Simulation summary

compound & space group & method & remark & result \\
\hline
Cs2IrI2Cl4 & I4/mmm & r²SCAN & - & average spin moment per Ir atom including induced moments 1 μ_B \\
CaFeO3 & Imma & r²SCAN & - & average spin moment per Fe atom including induced moments 3.91 μ_B \\
BiMnCr2O8 & Cmmm & r²SCAN & - & average spin moment per Mn atom including induced moments 2.78 μ_B; average spin moment per Cr atom including induced moments 2.39 μ_B \\
AcRhTcO6 & P312 & r²SCAN & - & average spin moment per Tc atom including induced moments 1 μ_B \\
Nd2MgRuO6 & P21/c & r²SCAN & - & average spin moment per Ru atom including induced moments 2 μ_B \\
orthorhombic VO(SO4) & - & r2SCAN+U & - & average spin moment per V atom including induced moments 1 μ_B \\
Ag2Ru2O7 & Fd-3m & r²SCAN & - & average spin moment per Ru atom including induced moments 1.69 μ_B \\
melilite Sr2CoGe2O7 & - & r2SCAN+U & - & average spin moment per Co atom including induced moments 3 μ_B \\
SnGeVO6 & P42nm & r2SCAN+U & - & average spin moment per V atom including induced moments 1 μ_B \\
AuCrSnS3 & Cmcm & r²SCAN & - & average spin moment per Cr atom including induced moments 3 μ_B \\
LaTaVGe2 & I-4m2 & r²SCAN & The state that began with all its spins parallel has lost its moments, and lies 21 meV per spin above this order in r2SCAN, which is far less than parallel spins do in the model. So its spins don't follow the model, and none of these values can be relied on & average spin moment per V atom including induced moments 0.77 μ_B \\
Ba3Mn2TiO9 & P63/mmc & r2SCAN+U & - & average spin moment per Mn atom including induced moments 3 μ_B \\
YScCo2Al & Imm2 & r²SCAN & With all its spins parallel, the crystal lies 11 meV per spin above this order in r2SCAN, which is far more than in the model. So its spins don't follow the model, and none of these values can be relied on & average spin moment per Co atom including induced moments 0.65 μ_B \\
(VO)2F4·3H2O & C2/c & r2SCAN+U+rVV10 & - & average spin moment per V atom including induced moments 1 μ_B \\
half-Heusler TiNiSb & - & r²SCAN & - & average spin moment per Ti atom including induced moments 0.57 μ_B \\
TaVMoO6 & P-31c & r²SCAN & - & average spin moment per V atom including induced moments 1.92 μ_B; average spin moment per Mo atom including induced moments 2.07 μ_B \\
Li3Ni2RuO6 & C2/m & r²SCAN & - & average spin moment per Ni atom including induced moments 1.85 μ_B; average spin moment per Ru atom including induced moments 2.69 μ_B \\
CaRh3C & Pm-3m & r²SCAN & - & average spin moment per Rh atom including induced moments 0.12 μ_B \\
VCrRh & P4/nmm & r²SCAN & The state that began with all its spins parallel has lost its moments, and lies 69 meV per spin above this order in r2SCAN, which is far less than parallel spins do in the model. So its spins don't follow the model, and none of these values can be relied on & average spin moment per V atom including induced moments 1.09 μ_B; average spin moment per Cr atom including induced moments 2.06 μ_B \\
Fr2NaMoCl6 & Fm-3m & r2SCAN+U+rVV10 & - & average spin moment per Mo atom including induced moments 3 μ_B \\
BaCa2MnSe4 & Cmcm & r²SCAN & - & average spin moment per Mn atom including induced moments 4.92 μ_B \\
Ta2VO6 & P42/mnm & r2SCAN+U & - & average spin moment per V atom including induced moments 3 μ_B \\
GdICl2 & C2/m & r2SCAN+rVV10 & - & average spin moment per Gd atom including induced moments 7 μ_B \\
KNaCoO3 & C2/c & r2SCAN+U & - & average spin moment per Co atom including induced moments 3 μ_B \\
Ba2InRhO6 & Fm-3m & r²SCAN & - & average spin moment per Rh atom including induced moments 1.99 μ_B \\
Ba3Cu2O5 & Immm & r²SCAN & - & average spin moment per Cu atom including induced moments 0.53 μ_B \\
MnBr4 & P2/c & r²SCAN & - & average spin moment per Mn atom including induced moments 3 μ_B \\
Mg2TiTa2O8 & C2/c & r2SCAN+U & - & average spin moment per Ti atom including induced moments 2 μ_B \\
CoCuZnGa & P4mm & r²SCAN & With all its spins parallel, the crystal lies 20 meV per spin above this order in r2SCAN, which is far less than in the model. So its spins don't follow the model, and none of these values can be relied on & average spin moment per Co atom including induced moments 1.01 μ_B \\
NbFeSi & Pnma & r²SCAN & - & average spin moment per Fe atom including induced moments 2.21 μ_B \\
Na3Li3CoCl8 & R-3m & r2SCAN+U & - & average spin moment per Co atom including induced moments 3 μ_B \\
CoBr2·6H2O & C2/m & r2SCAN+U+rVV10 & - & average spin moment per Co atom including induced moments 3 μ_B \\